Simulation summary

Q: What does DFT-PBEsol give for trigonal In4Ag3Au (P3m1)?
A: The volume of the conventional unit cell is 163.0 Å³, the number of atoms in the cell is 8 and the volume per atom is 20.38 Å³.

Task: estimate the DFT-r2SCAN result for rhombohedral CuSr2O2F (R-3m).
Answer: unit cell volume (hexagonal axes, Z = 3) 328.9 Å³

Q: What does DFT-PBEsol give for ferroselite (iron diselenide)?
A: The cell volume V is 95.26 Å³ and the number of formula units Z is 2.

Task: estimate the DFT-HSE06 result for monoclinic ScNa2SbS4 (P2/m).
Answer: conventional cell volume 171.7 Å³ and number of formula units Z 1

Task: estimate the DFT-PBEsol result for cubic Ti6Sc2N7 (Fm-3m).
Answer: cell volume 621.6 Å³ and number of atoms in the cell 60

Q: What does DFT (LDA) give for rhombohedral Ti3ZrTe8 (R-3m)?
A: The volume of the conventional unit cell (hexagonal axes) is 982.4 Å³, the number of atoms in the cell is 36 and the volume per atom is 27.29 Å³.

Q: What does SevenNet-0+D3(BJ) (machine-learned potential) give for orthorhombic BiBa4SbO8 (Cmmm)?
A: The cell volume V (28 atoms) is 503.6 Å³.

Q: What does DFT-PBEsol give for monoclinic tungsten diphosphide (C2/m)?
A: The cell volume (12 atoms) is 173.5 Å³.

Q: What does MACE-MPA-0 (machine-learned potential) give for rhombohedral SnCr2CoO6 (R3)?
A: The unit cell volume (hexagonal axes) is 330.6 Å³ and the number of atoms in the cell is 30.

Task: estimate the PBE+D3(BJ) result for rhombohedral KHP2O6 (R32).
Answer: unit-cell volume (hexagonal axes) 242.9 Å³ and number of atoms in the cell 30

Q: What does r2SCAN+SOC give for monoclinic PtTi2 (C2/m)?
A: The volume of the conventional unit cell is 94.95 Å³ and the number of formula units Z is 2.

Q: What does PET-OMAD-S (machine-learned potential) give for tetragonal Pt3V2 (I4/mmm)?
A: The unit cell volume is 140.0 Å³ and the number of formula units Z is 2.

Q: What does DFT-PBEsol give for orthorhombic SbO2F (Pnma)?
A: The unit cell volume (Z = 4) is 221.9 Å³.

Task: estimate the PET-OMat-S (machine-learned potential) result for tetragonal Al2InIr3 (P4/mmm).
Answer: unit cell volume 89.55 Å³ and number of atoms in the cell 6

Task: estimate the r2SCAN+D3(BJ) result for triclinic CH2N4 (P1).
Answer: cell volume V 69.92 Å³, number of atoms in the cell 7 and volume per atom 9.989 Å³

Task: estimate the DFT-r2SCAN result for hexagonal AlMn3C2 (P63/mmc).
Answer: cell volume V (Z = 2) 126.0 Å³ and volume per atom 10.50 Å³

Q: What does r2SCAN+SOC give for tetragonal GaSrBa2 (P4/mmm)?
A: The unit cell volume (Z = 1) is 188.6 Å³.

Q: What does DFT-PBEsol give for rutile GeO2 (P42/mnm)?
A: The unit cell volume is 56.55 Å³ and the number of atoms in the cell is 6.

Q: What does SCAN0 give for Al4BiAsSb2 (R3m)?
A: The volume of the unit cell (hexagonal axes) is 665.5 Å³, the number of formula units Z is 3 and the volume per atom is 27.73 Å³.

Task: estimate the DFT-r2SCAN result for CuOsF6 (P-31c).
Answer: unit cell volume 200.2 Å³, number of atoms in the cell 16 and volume per atom 12.51 Å³

Q: What does r2SCAN+rVV10 give for Cs4RbAu2Cl3 (P4/mmm)?
A: The unit-cell volume is 343.7 Å³, the number of atoms in the cell is 10 and the volume per atom is 34.37 Å³.

Q: What does DFT-HSE06 give for half-Heusler PtScSb?
A: The cell volume (12 atoms) is 254.4 Å³ and the volume per atom is 21.20 Å³.

Task: estimate the DFT-r2SCAN result for orthorhombic Ga3AlPt4Mg2 (Pmm2).
Answer: cell volume (10 atoms) 166.7 Å³

Q: What does DFT-HSE06 give for Ag2CaSnCl6 (R3)?
A: The unit cell volume (hexagonal axes) is 817.3 Å³ and the number of atoms in the cell is 30.

Q: What does rev-vdW-DF2 give for monazite-type lanthanum vanadate?
A: The unit cell volume (Z = 4) is 333.4 Å³.

Q: What does PET-OMAD-S (machine-learned potential) give for cubic InPdTiLi (F-43m)?
A: The cell volume (16 atoms) is 249.9 Å³.

Task: estimate the rev-vdW-DF2 result for rhombohedral SnHg4Se4Te (R3m).
Answer: unit cell volume (hexagonal axes) 759.5 Å³, number of formula units Z 3 and volume per atom 25.32 Å³

Task: estimate the DFT-r2SCAN result for orthorhombic CuTlCs2GeTe4 (P212121).
Answer: unit cell volume (36 atoms) 1362 Å³

Q: What does PET-OMat-S (machine-learned potential) give for rhombohedral Zn2BaSi (R3m)?
A: The unit cell volume (hexagonal axes, Z = 3) is 296.2 Å³ and the volume per atom is 24.68 Å³.

Q: What does DFT-HSE06 give for NiTa2S2O4 (Cm)?
A: The unit cell volume is 519.9 Å³ and the number of formula units Z is 4.

Task: estimate the DFT-PBE result for tetragonal molybdenum disilicide.
Answer: conventional cell volume (Z = 2) 81.68 Å³ and volume per atom 13.61 Å³

Q: What does MS1 give for cubic Ni4TiHf (F-43m)?
A: The unit cell volume is 304.1 Å³, the number of formula units Z is 4 and the volume per atom is 12.67 Å³.